HISS predicts that a (100)-oriented VRh2Pt surface (Ama2) (6.5 Å slab) has an E_vac − E_F of 5.07 eV.
r2SCAN predicts that a (011)-oriented ScVPt2Sn2 surface (Pmn2_1) (Sn-terminated, with ScPtSn beneath) has an E_vac − E_F of 4.05 eV.
r2SCAN+D3(BJ) gives a (11-20)-oriented Nb4AlC2As surface (P-6m2) (8.0 Å slab) an E_vac − E_F of 3.77 eV.
r2SCAN gives the (101) surface of HoZn3 (Pnma) (ending in Zn over Ho) an E_vac − E_F of 3.71 eV.
PBEsol predicts that a (110)-oriented Pd2AuZn surface (Fm-3m) (11.0 Å slab) has an E_vac − E_F of 5.00 eV.
r2SCAN predicts that a (40-1)-oriented NbMo4 surface (C2/m) (NbMo4-terminated, with NbMo4 beneath) has an E_vac − E_F of 4.48 eV.
r2SCAN+U predicts that a (001)-oriented Ti3NbO8 surface (P2/m) (O-terminated, with Nb beneath) has an E_vac − E_F of 4.49 eV.
HSE06 predicts that a (010)-oriented Sc2Ru3Al surface (Cmmm) (19.7 Å slab) has an E_vac − E_F of 4.22 eV.
r2SCAN predicts that a (10-10)-oriented Sc2GeS surface (R-3m) (6.4 Å slab) has an E_vac − E_F of 3.71 eV.
PBEsol gives the (110) surface of In3Ga2Te5 (I4/mmm) (9.1 Å film) an E_vac − E_F of 4.61 eV.
r2SCAN gives a (11-20)-oriented Sc2CuGa3 surface (P3m1) (4.2 Å slab) an E_vac − E_F of 4.25 eV.
r2SCAN gives a (100)-oriented Ti2In5 surface (P4/mbm) (terminated by a half layer of In, with In and Ti beneath) an E_vac − E_F of 4.14 eV.
MS-B86bl gives a (11-20)-oriented ZrTiNb2N4 surface (P3m1) (7.5 Å slab) an E_vac − E_F of 3.59 eV.
r2SCAN predicts that the (110) surface of HgCd2 (I4/mmm) has an E_vac − E_F of 3.92 eV.
r2SCAN gives a (10-10)-oriented ThAl3 surface (P6_3/mmc) (Th-terminated, with Al beneath) an E_vac − E_F of 3.09 eV.
r2SCAN predicts that the (11-20) surface of SmAg2Zn3 (P6/mmm) has an E_vac − E_F of 3.87 eV.
r2SCAN gives a (201)-oriented PtBiSb surface (P2_13) an E_vac − E_F of 4.54 eV.
r2SCAN gives a (100)-oriented Rb4K4Pt surface (I4/m) an E_vac − E_F of 2.25 eV.
r2SCAN predicts that a (100)-oriented W2Mo3Si3 surface (Ibam) has an E_vac − E_F of 4.35 eV.
r2SCAN gives a (111)-oriented Heusler ScNi2Ga surface (Sc-terminated, with Ni beneath) an E_vac − E_F of 2.70 eV.
r2SCAN gives a (0001)-oriented LaRh6Ge4 surface (P-6m2) (LaRh3Ge-terminated, with Rh3Ge3 beneath) an E_vac − E_F of 3.69 eV.
r2SCAN gives a (10-17)-oriented HfNi6Si4 surface (R-3m) an E_vac − E_F of 4.64 eV.